First-principles data

Formula, Space group, System, Theory, Result
lead zirconate, No. 38, p-type carriers, HSE06 + SOC, Seebeck coefficient at 300 K (doping 1e+18 per cm³) 442 μV/K; Seebeck coefficient at 300 K (doping 1e+19 per cm³) 247 μV/K; Seebeck coefficient at 300 K (doping 1e+20 per cm³) 88 μV/K; Seebeck coefficient at 300 K (doping 1e+21 per cm³) 53 μV/K
Zr2RhAl3, P63/mmc, -, r2SCAN, permittivity at 633 nm (ε1) 1.4; permittivity at 633 nm (ε2) 20
Fe-Co-Ni compound FeCoNi2, No. 123, -, PBEsol+DMFT, largest lasting moment of a d shell in the paramagnet 2.296 μB; largest instantaneous moment of a d shell 2.611 μB
FeAlF5 (iron aluminum fluoride), No. 63, -, r2SCAN+U, bulk modulus 100 GPa
C25H31O2Rh, No. 1, -, r2SCAN+rVV10, electron mass (at 2° from [01−1]) 6.6 m_e
Ba2GeS3F2, No. 62, -, r2SCAN, gap slope with pressure 0.3 meV/GPa; calculated gap slope with log volume -0.01 eV; calculated least direct gap slope with log volume -1.48 eV; hydrostatic bulk modulus 44.4 GPa
anti-CdI2-type tantalum hemicarbide, -, -, PBEsol, density of states within about 0.2 eV of the Fermi level 0.236 states/eV per atom; mean Fermi velocity 4.480 10⁵ m/s; shear modulus (Hill average) 149.2 GPa; Young's modulus (Hill average) 378.6 GPa; elastic constant C11 495.9 GPa; elastic constant C12 169.4 GPa
Hf2Zr2Al3, P6/mmm, -, r2SCAN, states at Fermi level with spin-orbit coupling 0.44 per eV per atom; cohesive energy with spin-orbit coupling 5.32 eV/atom
wolframite-type MgMoO4, P2/c, electrons, r2SCAN + SOC, Seebeck coefficient at 300 K (doping 1e+18 per cm³) -594 μV/K; Seebeck coefficient at 300 K (doping 1e+19 per cm³) -396 μV/K; Seebeck coefficient at 300 K (doping 1e+20 per cm³) -210 μV/K; Seebeck coefficient at 300 K (doping 1e+21 per cm³) -81 μV/K
Zr-Ni-Ga compound Zr6NiGa2, No. 189, "(10-10) surface, Zr-terminated, with Ga beneath", r2SCAN, tensile surface stress averaged over directions 1.5 N/m
barium digermanate, No. 64, p-type carriers, r2SCAN + SOC, highest power factor over relaxation time (300 K) 11 ×10¹⁰ W/(m K² s); highest power factor over relaxation time (600 K) 17 ×10¹⁰ W/(m K² s); highest power factor over relaxation time (900 K) 24 ×10¹⁰ W/(m K² s)
Be2AsN3, Cmc21, -, PET-OMat-S (machine-learned potential), formation energy -0.59 eV per atom